MnTa$_8$ in I4/mmm, No. 139 by DFT-r2SCAN → unit cell volume 314.8 Å³, number of atoms in the cell 18
NbReVS$_6$ in Cm, No. 8 by rev-vdW-DF2 → unit cell volume (Z = 2) 317.3 Å³, volume per atom 17.63 Å³
In$_4$SbSe$_3$ in I4/mmm, No. 139 by PET-MAD-S 1.6 (machine-learned potential) → unit cell volume 412.9 Å³, number of atoms in the cell 16, volume per atom 25.81 Å³
InAg$_2$Mg in Fm$\bar{3}$m, No. 225 by CHGNet 0.3.0 (machine-learned potential) → unit cell volume (16 atoms) 310.1 Å³